DFT results

formula  symmetry  method  remark  result
trirutile LiFe2F6  P42nm, no. 102  r2SCAN+U  -  conventional cell volume (18 atoms) 202.1 Å³; volume per atom 11.23 Å³
C18H16FNO  P21, no. 4  r2SCAN+rVV10  -  conventional cell volume 674.1 Å³; number of formula units Z 2; volume per atom 9.110 Å³
HfSnO3  R-3, no. 148  r2SCAN+rVV10  -  conventional cell volume (hexagonal axes, 30 atoms) 510.3 Å³
delta-tantalum(III) nitride  Fm-3m, no. 225  GGA-PBEsol  -  conventional cell volume 84.02 Å³; number of formula units Z 4
TaAu2Cu  P4mm, no. 99  GGA-PBEsol  -  conventional cell volume (4 atoms) 62.77 Å³; volume per atom 15.69 Å³
ZrWCoSi2  I-4m2, no. 119  HSE  doubtful  conventional cell volume (10 atoms) 153.3 Å³
Mg2TiPN4  Fmm2  MACE-MPA-0 (machine-learned potential)  -  conventional cell volume (32 atoms) 371.7 Å³; volume per atom 11.61 Å³
Na2Ba5Mg3H18  R-3  r²SCAN  -  conventional cell volume (hexagonal axes, 84 atoms) 1268 Å³
Zr2TiIr3Bi3  I-4m2, no. 119  r²SCAN  -  conventional cell volume (Z = 2) 390.8 Å³; volume per atom 21.71 Å³
U2Ni3Al  P63/mmc  r²SCAN  doubtful  conventional cell volume 181.5 Å³; number of atoms in the cell 12
LuAg3Sc2S6  P-31m, no. 162  r2SCAN+rVV10  -  conventional cell volume 233.0 Å³; number of formula units Z 1
In2YScN4  P3m1, no. 156  GGA-PBEsol  -  conventional cell volume (Z = 1) 125.1 Å³; volume per atom 15.63 Å³
TlPbOF  Pbcm, no. 57  r2SCAN+rVV10  -  conventional cell volume (Z = 4) 317.4 Å³
In5Ga3N8  P-4, no. 81  GGA-PBE  -  conventional cell volume (16 atoms) 229.3 Å³
LuWF6  Fm-3m, no. 225  HSE  -  conventional cell volume (32 atoms) 581.9 Å³
Ag2In2Zr2Te3Se3  Pm  PET-MAD-S 1.6 (machine-learned potential)  -  conventional cell volume 338.0 Å³; number of atoms in the cell 12
Nb2CH  R-3m, no. 166  r²SCAN  -  conventional cell volume (hexagonal axes, 12 atoms) 129.1 Å³
Hf3V2S2Se8  P3m1, no. 156  PBE+D3(BJ)  -  conventional cell volume (15 atoms) 323.3 Å³
Ru2Rh3CoAl6  Pmmm, no. 47  GGA-PBE  -  conventional cell volume (Z = 1) 158.7 Å³
Bi2P2Te4I3Br  Cm, no. 8  PET-OMat-S+D3(BJ) (machine-learned potential)  -  conventional cell volume 788.0 Å³; number of formula units Z 2
HfTi2Se6  P-31m  LDA  -  conventional cell volume (9 atoms) 187.8 Å³
AuInS2  I-42d  r²SCAN  -  conventional cell volume 386.6 Å³; number of atoms in the cell 16
ScMnPt4  F-43m, no. 216  rMS-RPBEl  -  conventional cell volume 404.4 Å³; number of formula units Z 4; volume per atom 16.85 Å³
MnCo6Ir2  P-31m, no. 162  r²SCAN  -  conventional cell volume 109.0 Å³; number of atoms in the cell 9